First-principles data

- AuW3 in Pm-3n: PBEsol V/N 15.8 Å3/atom